First-principles data

Rb4Sb2Zn in R-3m, rhombohedral / r2SCAN+rVV10 / nearest neighbours (Zn–Sb) 2.47 Å / nearest neighbours (Rb–Sb) 3.65 Å
PtSSn in P2_13, cubic / r2SCAN / formation energy -0.66 eV per atom
SrAu2Si2 in I4/mmm / r2SCAN / root mean square Fermi speed 0.91 ×10⁶ m/s / coupling weighted logarithmic mean phonon energy 12 meV / coupling weighted root mean square phonon energy 21 meV / lambda times mean square phonon energy 200 meV² / phonon energy below which half of lambda lies 7.8 meV / highest phonon energy 48 meV
Cu4Te4Ti in I-42m, tetragonal, (101) surface / r2SCAN / surface ionization energy 4.79 eV
Ag2KS3Sb in P-1, triclinic, geometry: r2SCAN / r2SCAN0 / theoretical least direct gap 3.48 eV
HNaSe in C2, monoclinic / HSEsol / theoretical band gap 3.49 eV
Cs4Ag3NpBr12 in Im-3m / r2SCAN+U / formation energy -1.42 eV per atom
B9HgRb2Se9 in P-1, triclinic / r2SCAN / elastic constant (C45) -1.8 GPa / elastic constant (C46) -1.7 GPa / elastic constant (C56) 1.1 GPa
CaPtSn2 in P21/m / r2SCAN / plasma frequency 4.49 eV / rms Fermi velocity 7.04 ×10⁵ m/s / resistivity times mean free path 18.0 ×10⁻¹⁶ Ω m² / lowest plasma frequency 3.48 eV / highest plasma frequency 5.04 eV / resistivity times mean free path along best axis 14.4 ×10⁻¹⁶ Ω m²
Ag2Ga12Te19 in P1 / r2SCAN+rVV10 / energy above hull 62 meV/atom / cohesive energy 3.04 eV/atom / density 5.33 g/cm³ / formation energy with spin-orbit coupling -0.294 eV/atom
Mg2AgAu2 in P4/mbm / r2SCAN / bulk modulus 82 GPa
YAgSnS3 in Pnma / r2SCAN / volume 23.6 Å³ per atom
F9Hg2LiRb3 in P-3m1, trigonal / r2SCAN / magnetic moment 0.07 μB per atom
AuOs2Y3 in P4/mmm, tetragonal / HSE06 / theoretical band gap 0.00 eV
Al3Rh2Ru in P4/mmm, tetragonal, at the lattice parameters of RuRh2Ga3 / r2SCAN / mean distance to the nearest neighbour 2.579 Å / mean distance from the Al site to its first shell of neighbours 2.730 Å
Nd4Si2O7Se3 in I41/amd / r2SCAN / nearest neighbours (Si–O) 1.63 Å / nearest neighbours (Nd–O) 2.39 Å / nearest neighbours (Nd–Se) 2.95 Å
rutile O2Sn, (N_O + In_Sn) complex / r2SCAN / metastable transition level above valence band (+3/+2) 0.74 eV / metastable transition level above valence band (+2/+1) 0.40 eV / metastable transition level above valence band (+1/0) 0.35 eV / metastable transition level above valence band (0/-1) 0.47 eV
Cu8Mg3Zr in P3m1, trigonal, (0001) surface / r2SCAN / adsorption energy of OH by r2SCAN -1.38 eV / adsorption energy of Cl by r2SCAN -1.81 eV / adsorption energy of Cl less that of OH by r2SCAN -0.429 eV
IrNbNi2 in P4/mmm, tetragonal / r2SCAN / volume 13.1 Å³ per atom
F5KLiY in P2_1/c, monoclinic, Zr_Y defect / DD-RSH-CAM / transition level above valence band (+1/0) 10.13 eV / transition level below conduction band (+1/0) 3.56 eV / transition level above valence band (0/-1) 12.91 eV / transition level below conduction band (0/-1) 0.77 eV
ZnBr2, neutral Zn-on-Br antisite in a sheet, 36-atom cell, Zn-rich / r2SCAN / formation energy 1.97 eV
P63/mmc MnAs(10-10) on P-43m Cu3TaS4(110) / r2SCAN+rVV10 / shortest distance across 2.53 Å / interface dipole 0.39 eV
La3Bi2Te in P-3m1 / r2SCAN+rVV10 (remark: metallic, and in good metals electrons carry most of the heat) / bulk over shear modulus 1.81 / longitudinal sound speed 3.58 km/s / transverse sound speed 2.02 km/s / mean sound speed 2.25 km/s / Debye temperature 204 K / minimum lattice thermal conductivity 0.39 W/(m K)
Al2Te5 in I4/m, tetragonal / r2SCAN / mean electronic relative permittivity 10.29 / long-wavelength refractive index (mean over directions) 3.207
Al0.625Ga0.375P/GaP heterostructure on a (001) GaP substrate / HSE06+SOC / electron barrier from the first layer into the second 0.376 eV / hole barrier from the first layer into the second -0.363 eV / theoretical first layer's gap 2.206 eV / theoretical second layer's gap 2.218 eV
anti-K2NiF4-type As2Ba4O / r2SCAN+rVV10 / formation energy -1.80 eV per atom
Ca4P in Pm-3m / r2SCAN+rVV10 / interband ε2 (3 eV) 5.7 / interband ε2 (5 eV) 4.1
NiPtTa2 in Pmm2, orthorhombic, pressure: 2 GPa / PBEsol / theoretical band gap 0.00 eV
film of cubic Pt(100) on cubic BaSnO3(100) / r2SCAN+rVV10 with HSE06 band edges (remark: this method failed a lab check: a barrier's change between two metals on one substrate) / electron barrier 0.580 eV / hole barrier 2.00 eV
AgHfPdSn in F-43m, cubic / PET-OMat-S (machine-learned potential) (remark: without LO-TO splitting) / highest zone-center phonon 129 cm⁻¹
ZnAsTe in Pmn21 / HSE06 / density of states within about 0.2 eV of the Fermi level 0.355 states/eV per atom
Hg3SeSnTe3 in P4/mmm, tetragonal, at the lattice parameters of Pb3SnSeTe3 / PBEsol / lowest optical phonon at the zone centre (negative if imaginary) -58.38 cm⁻¹